{"formula": "Mg₇SiN₆", "sg": "#72", "xc": "HSE06", "conventional cell volume [Å³]": 630.6, "number of formula units Z": 4, "volume per atom [Å³]": 11.26}
{"formula": "wolframite-type NiMoO4", "sg": "P2/c", "xc": "HSE12s", "remark": "not the ground state", "unit cell volume (12 atoms) [Å³]": 125.9}
{"formula": "TiCu₂Al", "sg": "#225", "xc": "HSE06", "unit cell volume (16 atoms) [Å³]": 216.6}
{"formula": "RuRh5Pd2", "sg": "I4/mmm", "xc": "r²SCAN", "cell volume V (Z = 2) [Å³]": 223.8}
{"formula": "WO₃ (tungstic oxide)", "sg": "#19", "xc": "r²SCAN+U", "volume of the conventional unit cell [Å³]": 539.8, "number of atoms in the cell": 32}
{"formula": "Cs₂Ag₂HfS₄", "sg": "#21", "xc": "rev-vdW-DF2", "unit cell volume (Z = 2) [Å³]": 519.5, "volume per atom [Å³]": 28.86}
{"formula": "SrAlB₂O₆", "sg": "#148", "xc": "r²SCAN", "volume of the conventional unit cell (hexagonal axes, 30 atoms) [Å³]": 325.3, "volume per atom [Å³]": 10.84}
{"formula": "fcc copper", "xc": "AM05", "unit-cell volume (4 atoms) [Å³]": 45.27}
{"formula": "Sr₄SeSBr₄", "sg": "#12", "xc": "rVV10", "unit-cell volume (Z = 2) [Å³]": 667.7}
{"formula": "LiGaSSe", "sg": "#24", "xc": "HSE06", "conventional cell volume (Z = 4) [Å³]": 346.1}
{"formula": "CaZnAl₄", "sg": "#216", "xc": "AM05", "conventional cell volume [Å³]": 463.3, "number of formula units Z": 4, "volume per atom [Å³]": 19.30}
{"formula": "ScPb₂TaSe₆", "sg": "#225", "xc": "PBE", "volume of the conventional unit cell [Å³]": 1084, "number of formula units Z": 4}
{"formula": "Hg₂Pb₃SnS₆", "sg": "#156", "xc": "HSE06", "volume of the unit cell (12 atoms) [Å³]": 289.9, "volume per atom [Å³]": 24.16}
{"formula": "PbBi₂S₄", "sg": "#62", "xc": "vdW-DF-cx", "cell volume V (28 atoms) [Å³]": 685.7, "volume per atom [Å³]": 24.49}
{"formula": "γ-manganese(III) oxide hydroxide", "xc": "PBE", "cell volume V (16 atoms) [Å³]": 139.4}
{"formula": "VCo₂NiSi₂", "sg": "#11", "xc": "PBEsol", "volume of the unit cell (12 atoms) [Å³]": 134.7}
{"formula": "La₂MgSnTe₆", "sg": "#99", "xc": "r²SCAN+rVV10", "volume of the conventional unit cell (10 atoms) [Å³]": 310.2}
{"formula": "CuGe", "sg": "#198", "xc": "PET-OMat-S (machine-learned potential)", "unit cell volume (8 atoms) [Å³]": 121.8, "volume per atom [Å³]": 15.23}
{"formula": "La₂Rh₄AgSn₃", "sg": "#115", "xc": "r²SCAN", "cell volume V (Z = 1) [Å³]": 214.5}
{"formula": "FrV₂SbO₈", "sg": "#147", "xc": "r²SCAN", "volume of the conventional unit cell [Å³]": 215.5, "number of atoms in the cell": 12}
{"formula": "Sr2Pt13Au4", "sg": "R-3m", "xc": "r²SCAN", "unit cell volume (hexagonal axes, Z = 3) [Å³]": 1050, "volume per atom [Å³]": 18.42}
{"formula": "Zr₅Si₃N", "sg": "#193", "xc": "r²SCAN", "unit cell volume [Å³]": 304.9, "number of atoms in the cell": 18, "volume per atom [Å³]": 16.94}
{"formula": "BaCa₅HfO₈", "sg": "#71", "xc": "MACE-MPA-0 (machine-learned potential)", "unit cell volume [Å³]": 477.9, "number of atoms in the cell": 30}
{"formula": "Ti₃CSb", "sg": "#63", "xc": "r²SCAN+rVV10", "conventional cell volume [Å³]": 302.8, "number of atoms in the cell": 20}